DFT results

According to RPA@r2SCAN, SiTeS (space group No. 46) (remark: doubtful: the cell and its end members may not have kept one structure) has a formation energy referenced to the Ibam phases of SiS2 and SiTe2 of 35.77 meV per atom.